* WCrNi$_{14}$ intermetallic in P4/mmm: r2SCAN E$_{form}$ 0.02 eV per atom
* Ba2HfZr2O8 in C2/m: r2SCAN mean atomic volume 16.5 Å3/atom
* amorphous Ta2O5, Ga on Ta's site, mean over sites, Fermi level at the valence band's top, against α-Ga and bcc Ta: r2SCAN (remark: the same calculation in HSE06 failed its lab check; a learned potential made the glass) defect formation energy E$_{f}$ in the 0 charge state 6.85 eV, defect formation energy E$_{f}$ in the -1 charge state 8.04 eV, defect formation energy E$_{f}$ in the -2 charge state 8.47 eV, defect formation energy E$_{f}$ in the -3 charge state 12.37 eV, defect formation energy E$_{f}$ in the -4 charge state 16.14 eV
* SrZn$_{2}$Al$_{5}$ intermetallic in Immm: r2SCAN Sr 4d contribution to N(E$_{F}$) in states per eV per Sr atom 0.18, Zn 3d contribution to N(E$_{F}$) in states per eV per Zn atom 0.009, Al 3p contribution to N(E$_{F}$) in states per eV per Al atom 0.16
* Ca$_{2}$HfPt$_{4}$Si$_{3}$ (calcium hafnium platinum silicide) in P-4m2: r2SCAN Ca 3d contribution to N(E$_{F}$) in states per eV per Ca atom 0.38, Hf 5d contribution to N(E$_{F}$) in states per eV per Hf atom 0.98, Pt 5d contribution to N(E$_{F}$) in states per eV per Pt atom 0.39, Si 3p contribution to N(E$_{F}$) in states per eV per Si atom 0.52
* Y$_{3}$MgPd$_{4}$ intermetallic in P4/mmm: r2SCAN nearest-neighbour Mg–Pd distance 2.95 Å, nearest-neighbour Y–Pd distance 2.95 Å
* O in Cmcm, under 6 GPa: HSE06+D3 min. optical phonon freq. at Γ (imag. as negative) 124.7 cm-1
* Sc$_{3}$Fe intermetallic in Cmcm: r2SCAN net magnetization 0.00 μB/atom
* stannite Cu2CdSiTe4 in I-42m: perturbation theory (r2SCAN) ion-clamped dielectric constant passed to AMSET 10.8
* diamond (001) covered by ErPt$_{2}$: r2SCAN γ$_{int}$ 4.13 J m⁻²
* largely disordered CaIr in contact with Al$_{2}$O$_{3}$, with 2 O/nm² at the interface: r2SCAN (remark: a learned potential made the glass; this method failed its lab check) effective work function of the metal on the dielectric 3.078 eV
* TiNbInC (titanium niobium indium carbide) in P-6m2: r2SCAN reflectivity (450 nm) 50 %, reflectivity (550 nm) 49 %, reflectivity (633 nm) 46 %, reflectivity (650 nm) 47 %
* NpMo$_{2}$O$_{6}$ (neptunium molybdenum oxide) in P4$_{2}$/mnm: r2SCAN+U Np spin moment magnitude (with SOC) 1.61 Bohr magnetons, Mo spin moment magnitude (with SOC) 1.61 Bohr magnetons, net μ$_{spin}$ (SOC) 6.91 μB per formula unit
* Na$_{2}$Zn$_{3}$F$_{8}$ (sodium zinc fluoride) in C2/m: r2SCAN rate of change of the band gap with pressure 30.3 meV/GPa, theoretical volume deformation potential of the band gap a$_{V}$ -1.67 eV, theoretical rate of change of the minimum vertical gap with the natural logarithm of volume -1.86 eV, modulus of hydrostatic compression 55.0 GPa
* pyrochlore Bi$_{2}$Sn$_{2}$O$_{7}$, O 1s XPS peak: HSE06 core-level binding energy referenced to the VBM 526.74 eV
* MgBe$_{2}$Hg$_{9}$S$_{6}$Te$_{6}$ in Cm: HSE06 E$_{form}$ -0.36 eV per atom
* CsCl-type ScPt: r2SCAN volume-specific absorption cross-section σ$_{abs}$/V of a small sphere in H₂O (400–700 nm) 33 μm²/μm³, volume-specific absorption cross-section σ$_{abs}$/V of a small sphere in H₂O (700–1350 nm) 5.4 μm²/μm³
* Na$_{2}$Bi(AsO$_{4}$)(CO$_{3}$) in P2$_{1}$/m: r2SCAN shifted to the HSE06 gap + spin-orbit coupling n$_{∞}$ 1.76, electronic contribution to the dielectric constant 3.08, refractive index at a wavelength of 589 nm 1.80, birefringence in the long-wavelength limit 0.051, 589 nm birefringence 0.051, constringence 24
* CsCuZrS$_{3}$ (cesium copper zirconium sulfide) in Cmcm, (130) facet: the study of adsorption in HSE06 (starting from r2SCAN+rVV10's structures) E$_{ads}$(H) from HSE06 0.75 eV
* LaIr2B2N in I4/mmm, -0.8% uniaxial strain along [001]: HSE03 min. optical phonon freq. at Γ (imag. as negative) 104.7 cm-1
* MgScCrS$_{4}$ (magnesium scandium chromium sulfide) in Imma, 600 K: r2SCAN lattice contribution to the thermal conductivity parallel to a 6.4 W/(m K), LTC along the b-axis 6.0 W/(m K), lattice thermal conductivity along [001] 6.0 W/(m K)
* CeYH$_{2}$Br$_{4}$ in P-6m2: r2SCAN+rVV10 nearest-neighbour Ce–H distance 2.27 Å, nearest-neighbour Y–H distance 2.27 Å, nearest-neighbour Y–Br distance 2.94 Å, nearest-neighbour Ce–Br distance 3.01 Å
* MgSiO3 post-perovskite in Cmcm, -3% biaxial strain in the (001) plane, other dimensions held: PBEsol reflectance at 589 nm 8.820 %, refractive index at a wavelength of 589 nm 1.845, 589 nm extinction coefficient 0.000, refractive index at a wavelength of 193 nm 2.091, 193 nm extinction coefficient 0.074 [measured: unstrained MgSiO3 (enstatite): refractive index 1.65 (approximate average index)]
* TiVMoPt in F-43m: r2SCAN free-carrier plasma energy without interband screening 3.43 eV, lowest plasmon frequency 13.44 eV, fraction of incident sunlight absorbed by an opaque specimen 38 %, visible light transmittance of a 10 nm film 9 %, mean imaginary part of the interband dielectric function from 800 to 2500 nm 41